Formula	Space group	System	Functional	Remark	Result
melt-quenched amorphous Ga32.6Zn9.2O58.2	-	-	r2SCAN+rVV10	a learned potential made the glass	density ρ 5.202 g/cm3; Young's modulus 106 GPa; average coordination number of the cations 4.45; mean bond distance 1.905 Å; energy of formation -1.92 eV atom⁻¹
orthorhombic LaYNi10	Pmmm, No. 47	-	r2SCAN	-	n(La 5d) per atom summed over filled states 2.6; mean energy of the filled lanthanum 5d states measured from the Fermi level -2.91 eV; n(La 4f) per atom summed over filled states 0.3; mean energy of the filled lanthanum 4f states measured from the Fermi level -1.85 eV; n(Y 4d) per atom summed over filled states 2.3; mean energy of the filled yttrium 4d states measured from the Fermi level -2.84 eV
HfV3P2	I4mm	-0.75% biaxial strain in the (110) plane	r2SCAN	-	lowest zone-centre optic mode frequency (negative when imaginary) 122.0 cm-1
rhombohedral Sc4Co2NiIr	R-3m, No. 166	-	r2SCAN	-	intensity reflection coefficient at 450 nm 44 %; intensity reflection coefficient at 550 nm 41 %; intensity reflection coefficient at 633 nm 48 %; intensity reflection coefficient at 650 nm 49 %
3C-SiC(110) contacted by W	-	-	r2SCAN	-	interface energy 2.74 J/m^2
La6Bi2TeSe3	C2/m	-	r2SCAN+rVV10	-	average QTAIM charge of La 1.53 e; average QTAIM charge of Bi -1.60 e; average QTAIM charge of Te -1.41 e; average QTAIM charge of Se -1.53 e
ordered Hf0.8Zr0.2Se2	-	isolated sheet	r2SCAN	-	lattice parameter a 6.549 Å; unit-cell parameter b 18.91 Å; average nearest-neighbor distance 2.676 Å; separation of the outermost nuclei along the surface normal 3.111 Å; minimum first-shell distance around Zr 2.696 Å; d_max from Zr to its first coordination shell 2.696 Å
Rb2Np2TiS6	C2/m	-	r2SCAN+rVV10	-	theoretical fundamental gap including spin–orbit effects 0.00 eV
rhombohedral Co3InSnS2	R-3m, No. 166	(0001) facet, terminated by S over Co3Sn	r2SCAN	-	work function φ 5.4 eV
monoclinic La3NiIr	C2/m, No. 12	-	r2SCAN	-	average interband ε₂ between 800 and 2500 nm 36
orthorhombic Y4Co3Zn	Pmm2, No. 25	(010) in-plane biaxial strain of +1%	PBEsol	-	d_max from Y to its first coordination shell 3.185 Å; ε_zz (z normal to the (010) plane) -1.155 %
monoclinic Ba2Cu2S3	C2/m, No. 12	-	r2SCAN+rVV10	-	second-order elastic constant C44 4.7 GPa; second-order elastic constant C55 16.5 GPa; second-order elastic constant C66 37.6 GPa; second-order elastic constant C15 -5.7 GPa; second-order elastic constant C25 0.1 GPa; second-order elastic constant C35 -3.0 GPa
SnPtS2Se2	C2/m	-1.6% uniaxial strain along [001]	HSE06+D3(BJ)	-	lowest zone-centre optic mode frequency (negative when imaginary) 86.92 cm-1
tetragonal SrMgB12	P4/mmm, No. 123	-	r2SCAN	-	formation energy relative to the convex hull 65 meV per atom; cohesive energy per atom 5.84 eV atom⁻¹; density ρ 2.82 g/cm3
LaAuSn2	Immm	-	r2SCAN	-	intensity reflection coefficient at 450 nm 55 %; intensity reflection coefficient at 550 nm 52 %; intensity reflection coefficient at 633 nm 53 %; intensity reflection coefficient at 650 nm 53 %
triclinic Li2HgSiS3Se	P1, No. 1	-	PET-OMat-S (machine-learned potential)	-	mean atomic volume 22 A^3/atom
trigonal K2SnH6	P-3m1, No. 164	-	AFQMC	-	cohesive energy per atom 2.160 eV atom⁻¹
cubic LuRh3B	Pm-3m, No. 221	-	r2SCAN	-	second-order elastic constant C11 388 GPa; second-order elastic constant C12 112 GPa; second-order elastic constant C44 81.0 GPa
SrCa2Ga2	P4/mbm	-	r2SCAN	-	strontium 4d density of states at the Fermi energy per eV per strontium atom 0.59; calcium 3d density of states at the Fermi energy per eV per calcium atom 0.38; gallium 4s density of states at the Fermi energy per eV per gallium atom 0.017; gallium 4p density of states at the Fermi energy per eV per gallium atom 0.69
Fmmm Cs2P3(001) on Fm-3m CaO(100)	-	-	r2SCAN+rVV10	-	W_sep 0.166 J/m^2; minimum atom–atom distance between film and substrate 3.40 Å; interface dipole barrier -0.328 eV
Ni2MnO3	P-3m1	-	r2SCAN	-	mean atomic volume 10 A^3/atom
trigonal Rh7Au2	P-31m, No. 162	-	PBEsol	-	lowest zone-centre optic mode frequency (negative when imaginary) 82.40 cm-1
orthorhombic Lu2GaSbO7	Imma, No. 74	-	r2SCAN	-	enthalpy of formation -2.8 eV atom⁻¹
orthorhombic zinc tellurite (ZnTeO3)	Pbca, No. 61	-	r2SCAN+rVV10	-	bulk elastic modulus 65 GPa
monoclinic BeGeAsP	Cc, No. 9	(001) facet, terminated by half a plane of AsP over BeGe, from the bulk band edges	HSE06	-	surface electron affinity χ 4.3 eV
alpha-elemental boron	R-3m, No. 166	(0001) in-plane biaxial strain of -2.4%	PBEsol	-	lowest zone-centre optic mode frequency (negative when imaginary) 488.7 cm-1
orthorhombic Nb4GaC2	Cmcm, No. 63	-	r2SCAN	-	theoretical VBM–CBM gap 0.0 eV
hexagonal W2AlC	P63/mmc, No. 194	under biaxial strain of -2.25% in the (10-10) plane, other dimensions fixed	PET-MAD-S 1.6 (machine-learned potential)	-	elastic strain energy 22.46 meV per atom; mean in-plane stress (negative in compression) -12.56 GPa
monoclinic Zn3Mn6O16	P21, No. 4	-	r2SCAN+U	-	valence-band effective DOS at 300 K 4.4e+20 per cm³; spacing between the uppermost valence band and the next one of like spin 0.00 eV; depth of the opposite-spin valence-band top below the VBM 0.56 eV
Ga5Al2NAs6	R3m	-	r2SCAN	-	enthalpy of formation -0.4 eV atom⁻¹
hexagonal WAl5	P6322, No. 182	-	r2SCAN	-	temperature coefficient of resistivity at 300 K 0.41 % per K; electrical resistivity at 77 K 1.1 μΩ·cm; electrical resistivity ρ at 300 K of a 8 nm wire oriented along the most favourable of the three axes 35 μΩ·cm; current-weighted electron mean free path at 300 K 24 nm; transport relaxation time τ_tr (Drude model, 300 K) 28 fs; electron thermal conductivity k_e at 300 K (WF law) 68 W m-1 K-1
Sc3Pd2Zn	P4/mmm	-	r2SCAN	-	mean atomic volume 18 A^3/atom